Simulation summary

According to HSE06 hybrid DFT, a tetragonal CdSnAs₂(110)/cubic ZnTe(110) heterostructure (remark: not checked against measurements) has a band offset VBM(CdSnAs₂) − VBM(ZnTe) of 0.19 eV and a band offset CBM(CdSnAs₂) − CBM(ZnTe) of -1.66 eV.
At the r²SCAN+rVV10 with HSE06 band edges level, a cubic CsCl(110)/orthorhombic Ag₂SeO₄(011) heterostructure shows a band offset VBM(CsCl) − VBM(Ag₂SeO₄) of -0.825 eV and a band offset CBM(CsCl) − CBM(Ag₂SeO₄) of 3.73 eV.